HBO₂ (space group Cmc2₁, No. 36) by r2SCAN+rVV10 -> cell volume V 99.20 Å³, number of formula units Z 4
Sc3Ag2Zn (space group P-3m1) by r2SCAN -> cell volume V (12 atoms) 233.9 Å³
WTa₈Ti₇C₁₆ (space group P-1, No. 2) by r2SCAN -> cell volume V 340.5 Å³, number of atoms in the cell 32, volume per atom 10.64 Å³
Sn₄Cu (space group Ccce, No. 68) by LDA -> cell volume V 454.9 Å³, number of formula units Z 4, volume per atom 22.75 Å³